Formula	Symmetry	Theory	Result
Pd7Al	Fm-3m	PET-OMat-S (machine-learned potential)	cell volume (Z = 4) 482.4 Å³
C₁₈H₄F₄N₄S₄	P1̄, No. 2	r2SCAN+D4	cell volume 410.1 Å³; number of formula units Z 1
LuTlS₂	R3̄m, No. 166	r²SCAN	cell volume (hexagonal axes) 301.3 Å³; number of formula units Z 3
Na2HfCl2Br4	C2/m	LDA	cell volume 476.0 Å³; number of formula units Z 2
K₂Hg(TeO₃)₂	P1̄, No. 2	r²SCAN	cell volume 201.3 Å³; number of formula units Z 1
TbNi₂GeP	I4mm, No. 107	r²SCAN	cell volume (10 atoms) 148.8 Å³; volume per atom 14.88 Å³
CaPb₂	R3̄m, No. 166	PET-MAD-S 1.6 (machine-learned potential)	cell volume (hexagonal axes) 308.8 Å³; number of atoms in the cell 9; volume per atom 34.31 Å³
CaTiO₃	Amm2, No. 38	HSE	cell volume (20 atoms) 225.4 Å³
MgPdAl	Pnma, No. 62	r²SCAN	cell volume (12 atoms) 199.4 Å³
Ba4CaO5	I4/m	SCAN+rVV10	cell volume (20 atoms) 389.9 Å³; volume per atom 19.49 Å³
Mg₃Rh₂H₁₂	Pn3̄, No. 201	r²SCAN	cell volume 281.9 Å³; number of formula units Z 2; volume per atom 8.290 Å³
TiCuGe	Pnma, No. 62	r²SCAN	cell volume 172.4 Å³; number of atoms in the cell 12
HfZr₂SiO₈	I4̄, No. 82	MACE-MPA-0+D3(BJ) (machine-learned potential)	cell volume (Z = 2) 260.3 Å³
Ta3VW2N6	Pmm2	GGA-PBEsol	cell volume (12 atoms) 121.5 Å³
Al₄NP₂As	P3m1, No. 156	GFN1-xTB (tight binding)	cell volume 154.0 Å³; number of formula units Z 1
Mn₄CoBi₂	I4/mcm, No. 140	GGA-PBE	cell volume (28 atoms) 521.6 Å³; volume per atom 18.63 Å³
Rh₂Fe₃	I4/mmm, No. 139	SOGGA	cell volume 125.4 Å³; number of atoms in the cell 10; volume per atom 12.54 Å³
AlBNP	Pmm2, No. 25	HISS+SOC	cell volume 43.66 Å³; number of formula units Z 1
PtPdNi2Si4	Pm	PET-MAD-S 1.6 (machine-learned potential)	cell volume (8 atoms) 108.2 Å³
Na₂LiP₃O₉·4H₂O	P1̄, No. 2	r2SCAN+rVV10	cell volume 555.1 Å³; number of formula units Z 2
RbP₃	I4/mcm, No. 140	OFR2	cell volume (Z = 4) 512.5 Å³; volume per atom 32.03 Å³
Al₂Ga₄P₃As₃	P1, No. 1	PET-MAD-S 1.6 (machine-learned potential)	cell volume (12 atoms) 258.9 Å³
Zn₃GeO	Pm3̄m, No. 221	GGA-PBEsol	cell volume 71.53 Å³; number of formula units Z 1
fcc Pd	-	LDA	cell volume 56.78 Å³; number of atoms in the cell 4
Eu(PF6)Cl	R3m	r2SCAN+rVV10	cell volume (hexagonal axes, Z = 3) 412.8 Å³
LaNiO₂	P4/mmm, No. 123	r2SCAN+rVV10	cell volume (4 atoms) 51.97 Å³
KNaO	I4̄, No. 82	r2SCANh	cell volume 423.6 Å³; number of formula units Z 8
ZnPdGa₂Te₅	Pnc2, No. 30	r2SCAN+rVV10	cell volume 1046 Å³; number of atoms in the cell 36
ilmenite-type MgGeO₃	R3̄, No. 148	r²SCAN	cell volume (hexagonal axes) 291.0 Å³; number of atoms in the cell 30
CsLiTeCl₆	P312, No. 149	GGA-PBEsol	cell volume (Z = 1) 292.9 Å³
CdSnZn₂O₄	P2/m, No. 10	MACE-MPA-0 (machine-learned potential)	cell volume 100.6 Å³; number of atoms in the cell 8
SrMn₂F₆	P3̄1m, No. 162	GGA-PBEsol	cell volume (9 atoms) 135.6 Å³